Computed values

When SrSn2Se4 (space group Pnma) is calculated with r2SCAN+rVV10, the energy above hull is 66 meV/atom, the cohesive energy is 3.75 eV/atom, the density is 4.65 g/cm³ and the formation energy with spin-orbit coupling is -0.938 eV/atom. In experiments on SrSn2Se4 (orthorhombic), the density is 5.245 g/cm³ (calculated from X-ray cell). We ran r2SCAN + spin-orbit coupling on DyBi₂O₄Cl (space group P4/mmm) and found that its undoped carriers of each sign (900 K) is 2.1e+15 per cm³. We ran DFT-r2SCAN on Sc₃Mg₂In(0001) surface (space group P-3m1) (outermost layer Sc, subsurface In and, on the other side, outermost layer Mg, subsurface Sc) and found that its mean surface energy is 1.28 J/m² and its mean tensile surface stress averaged over directions is 0.5 N/m. When Cs₂VMnF₆ (space group Fm-3m) (on the lattice of Rb2VMnF6) is calculated with DFT-HSE06, the largest spin moment on one atom is 4.471 μB.